Simulation summary

CrZrO$_{4}$ (P2/c), T/K = 300 | r²SCAN+U | lattice thermal conductivity (a): 10 W/(m K) | lattice thermal conductivity (b): 6.9 W/(m K) | lattice thermal conductivity (c): 10 W/(m K)